Task: estimate the AM05 result for NbOSe (Cmmm).
Answer: volume of the conventional unit cell (12 atoms) 197.0 Å³

Task: estimate the r2SCAN result for CrRh2VO6 (R3).
Answer: unit cell volume (hexagonal axes, 30 atoms) 306.0 Å³ and volume per atom 10.20 Å³

Q: What does PBE give for LiSr2Sn3 (Pmmn)?
A: The conventional cell volume (12 atoms) is 364.4 Å³ and the volume per atom is 30.37 Å³.

Q: What does r2SCANh give for Cs2TiO3 (Cmcm)?
A: The unit cell volume is 559.0 Å³ and the number of formula units Z is 4.

Q: What does r2SCAN give for beta-C3N4?
A: The unit cell volume is 85.96 Å³, the number of atoms in the cell is 14 and the volume per atom is 6.140 Å³.

Q: What does PBE+D3(BJ) give for CuSnO2 (P4mm)?
A: The unit cell volume (Z = 1) is 61.41 Å³ and the volume per atom is 15.35 Å³.

Task: estimate the PET-OMAD-S (machine-learned potential) result for half-Heusler YNiBi.
Answer: unit cell volume (Z = 4) 261.1 Å³ and volume per atom 21.75 Å³

Task: estimate the BEEF-vdW result for LaInHgTe3 (Cmcm).
Answer: unit cell volume (Z = 4) 876.1 Å³